Simulation summary

* Σ5(310) grain boundary in tantalum with co-segregated boron and beryllium: GGA-PBE E_GB -0.912 J/m^2, embrittling energy -1.50 eV per solute, E_seg of the least bound solute -2.35 eV, e_GB 0.476 Å
* Σ7(21-30) zirconium bicrystal with two Cu impurity atoms at the interface: PBE E_GB -0.263 J/m^2, solute segregation energy -1.11 eV per solute, e_GB 0.558 Å